{"compound": "Rb2Ca2(SO4)3", "space_group": "P2_13", "method": "HSE06", "theoretical smallest direct band-gap energy Eg,dir [eV]": 7.33, "theoretical SOC-corrected band gap [eV]": 7.33}